Calculated properties

formula	symmetry	method	n_o(589 nm)	refractive index n_c at 589 nm
CsCo2PdCl8	R-3	r2SCAN+U+rVV10 shifted to the HSE06 gap	2.22	2.14